{"compound": "Pd5As (001) surface", "space_group": "C2/m, No. 12", "system": "Pd-terminated, with As beneath", "method": "r2SCAN", "electron work function [eV]": 4.56}
{"compound": "triclinic Mg2B2O5", "system": "neutral B vacancy (V_B), under B-rich conditions, 2i site with fractional coordinates 0.16, 0.12, 0.83", "method": "r2SCAN", "E_form [eV]": 9.31}
{"compound": "Y8C3Te2", "space_group": "C2/m", "method": "r2SCAN", "nearest-neighbour Y–C distance [Å]": 2.47, "nearest-neighbour Y–Te distance [Å]": 3.03}
{"compound": "BiB2O4F", "space_group": "P32", "system": "O on F's site, in the growth that favours it most", "method": "r²SCAN with HSE06 band edges", "energy of formation for net charge 0 with the electron chemical potential at the VBM [eV]": 1.54, "energy of formation for net charge -1 with the electron chemical potential at the VBM [eV]": 3.20}